NiS6F2 (11-1) (C2/m), 2 S termination above F / r²SCAN+rVV10 / surface energy: 0.17 J m⁻²
Ti3MgLa2Ba2O12 (11-20) (R-3) / DFT (r2SCAN) / surface energy: 1.19 J m⁻²
Ho(OH)3 (P63/m), (11-20) surface, ending in 2 H over O and O / DFT (r2SCAN) / surface energy: 0.43 J m⁻²
molybdenum digermanide (0001) (P6222), 9.0 Å film / AM05 (remark: doubtful: it includes the strain energy of another functional's geometry) / surface energy: 1.63 J m⁻²
SbSe2 (001) (C2/m) / r²SCAN+rVV10 / surface energy: 0.21 J m⁻²
InBa2O3F (100) (P4/nmm), InBa2O3F termination above InBa2O3F / DFT (r2SCAN) / surface energy: 0.79 J m⁻²
ScBaSi (100) (P4/nmm), 4.8 Å film / HSEsol (remark: doubtful: it includes the strain energy of another functional's geometry) / surface energy: 0.81 J m⁻²
NiPt6Co2 (010) (Fmmm), 11.2 Å film / DFT (r2SCAN) / surface energy: 1.69 J m⁻²
W4VTa3 (110) (P4/mmm), 6.7 Å film / DFT (r2SCAN) / surface energy: 3.14 J m⁻²
tripotassium phosphide (10-11) (P63/mmc), K termination above 2 K / r²SCAN+rVV10 / surface energy: 0.32 J m⁻²
BiLaO3 (100) (Pnma), 9.7 Å film / DFT (PBEsol) / surface energy: 0.71 J m⁻²
Pb3CaSe4 (201) (Cmmm) / r²SCAN+rVV10 / surface energy: 0.40 J m⁻²
Mn3MoB4 (011) (Pm) / DFT (r2SCAN) / surface energy: 2.85 J m⁻²
β′-molybdic anhydride (10-2) / DFT (r2SCAN) / surface energy: 0.66 J m⁻²
Tc3ThC (100) (Pm-3m) / r²SCAN+rVV10 / surface energy: 2.45 J m⁻²
La2S3 (Pnma), (201) surface, ending in La (out of LaS) over half a plane of S, S (out of LaS), S, La (out of LaS), S, half a plane of S, S (out of LaS) and 4 La / r²SCAN+rVV10 / surface energy: 0.79 J m⁻²
LiZrPtGa (F-43m), (110) surface, 11.1 Å film / r²SCAN+rVV10 / surface energy: 1.94 J m⁻²
La3Pd2Sn4 (C2/m), (010) surface, 4.7 Å film / r²SCAN+SOC (remark: doubtful: it includes the strain energy of another functional's geometry) / surface energy: 0.93 J m⁻²
strontium carbonate (10-11) (P63/mmc) / DFT (r2SCAN) (remark: may be polar) / surface energy: 0.95 J m⁻²
In2PdSr (010) (Cmcm), Sr termination above 2 In / DFT (r2SCAN) / surface energy: 0.66 J m⁻²
Hf4AsN4Te (P-6m2), (0001) surface / DFT (r2SCAN) / surface energy: 0.43 J m⁻²
FeBiLi4Te2O12 (111) (P1) / DFT (r2SCAN) (remark: may be polar) / surface energy: 1.02 J m⁻²
Ni2Co3Fe (0001) (P-62m) / DFT (r2SCAN) / surface energy: 2.18 J m⁻²
Ga2Pt2Ba (100) (P4/nmm), 4.4 Å film / DFT-LDA (remark: doubtful: it includes the strain energy of another functional's geometry) / surface energy: 1.08 J m⁻²
rocksalt yttrium(III) nitride (110), YN termination above YN / DFT (r2SCAN) / surface energy: 2.40 J m⁻²
Hf5ScSi4 (210) (P4/m) / DFT (r2SCAN) / surface energy: 2.14 J m⁻²
Fe13Ge2 (212) (P-1) / DFT (r2SCAN) / surface energy: 2.15 J m⁻²
LaCuZnP2 (P3m1), (11-20) surface, ending in LaCuZnP2 over LaCuZnP2 / DFT (r2SCAN) / surface energy: 0.90 J m⁻²
PdTa5 (100) (Cmmm), 6.9 Å film / SevenNet-l3i5 (machine-learned potential) / surface energy: 1.75 J m⁻²
ULi4O5 (110) (I4/m), 14.2 Å film / r²SCAN+SOC (remark: doubtful: it includes the strain energy of another functional's geometry) / surface energy: 0.60 J m⁻²
SnHfSrS4 (100) (Pnma) / r²SCAN+rVV10 / surface energy: 0.46 J m⁻²
V2InYO8 (100) (I-4m2), 10.5 Å film / DFT (r2SCAN) / surface energy: 0.60 J m⁻²